Computed values

When NbS₂ (space group P3̄m1) is calculated with DFT-LDA, the unit cell volume (3 atoms) is 52.85 Å³.

When Mn₂Pd₅Co (space group P3m1) is calculated with r²SCAN, the unit cell volume (8 atoms) is 116.9 Å³.